First-principles data

## In_Ge at the GaAs/Ge(110) heterointerface, 1.46×10¹⁴ per cm²
r2SCAN results
energy with respect to the main interfacial site when replacing Ge in the germanium interior: 0.18 eV
energy on the substitutional site in the fourth atomic layer of Ge relative to the main interface site: 0.17 eV
E(Ge site, 2nd atomic layer of Ge) − E(main interface site): 0.17 eV
relative energy when substituting for Ge in the first Ge atomic layer (main interface site = 0): 0.00 eV

## Ge substituting for Si at the Y3Si5(0001)/Si(111) interface, 1.3×10¹⁴ per cm²
r2SCAN results
remark: an idealized interface; this method failed its lab check
energy for Si-site substitution in the second Y3Si5 atomic layer with respect to the main interfacial site: 0.01 eV
energy at the Si site in bulk Y3Si5 relative to the main interface site: 0.01 eV

## Si0.75Ge0.25/Si(001) heterostructure with an interfacial Ge or Si atom replaced by Zn, 1.69×10¹⁴ per cm²
HSE06 results
remark: the alloy is an ordered stand-in
energy with respect to the main interfacial site when replacing Si in the silicon interior: 0.32 eV
relative energy when substituting for Si in the first Si0.75Ge0.25 atomic layer (main interface site = 0): 0.11 eV
energy for Si-site substitution in the second Si0.75Ge0.25 atomic layer with respect to the main interfacial site: 0.00 eV
energy at the Si site in bulk Si0.75Ge0.25 relative to the main interface site: -0.04 eV

## Al_Si substitutional defect at the Si(110)/C49-TiSi2(021) interface, 1.19×10¹⁴ per cm²
HSE06 results
remark: the contact is strongly strained; an idealized interface; the same calculation in r2SCAN failed its lab check
energy with respect to the main interfacial site when replacing Si in the silicon interior: 1.41 eV
energy for Si-site substitution in the third atomic layer of Si with respect to the main interfacial site: 0.93 eV
relative energy when substituting for Si in the first Si atomic layer (main interface site = 0): 0.00 eV
total-energy difference between the dopant on an Si site in the fourth atomic layer of C49-TiSi2 and the dopant at the main interface site: 0.16 eV
site energy of the impurity at a bulk Si lattice site in C49-TiSi2 with respect to the main interface site: 0.13 eV

## Te in place of Si at the interface of Sc3Si5(11-20) on Si(001), 1.12×10¹⁴ per cm²
r2SCAN results
remark: a lone dopant may differ; an idealized interface; this method failed its lab check
relative energy ΔE at the substitutional Si site in the third atomic layer of Sc3Si5 (main interface site taken as zero): 0.00 eV
energy on the Si site in the fourth atomic layer of Sc3Si5 relative to the main interface site: 0.42 eV
energy at the Si site in bulk Sc3Si5 relative to the main interface site: 0.41 eV